| formula | space group | theory | result |
|---|---|---|---|
| cubic F6Rb2RhTl | No. 225 | r2SCAN | average volume of rubidium atoms by Bader partitioning 28.0 Å³; average volume of thallium atoms by Bader partitioning 25.4 Å³; average volume of rhodium atoms by Bader partitioning 11.9 Å³; average volume of fluorine atoms by Bader partitioning 15.8 Å³ |
| Zn3Al12Ge | P4/mmm | r2SCAN | average volume of zinc atoms by Bader partitioning 17.3 Å³; average volume of aluminum atoms by Bader partitioning 14.9 Å³; average volume of germanium atoms by Bader partitioning 22.8 Å³ |
| orthorhombic Fe2Ni3Rh3 | No. 47 | r2SCAN | average volume of iron atoms by Bader partitioning 10.1 Å³; average volume of nickel atoms by Bader partitioning 11.1 Å³; average volume of rhodium atoms by Bader partitioning 15.1 Å³ |
| tetragonal MnMoO8Pa2 | No. 119 | r2SCAN+U | average volume of manganese atoms by Bader partitioning 9.7 Å³; average volume of protactinium atoms by Bader partitioning 14.7 Å³; average volume of molybdenum atoms by Bader partitioning 11.0 Å³; average volume of oxygen atoms by Bader partitioning 11.5 Å³ |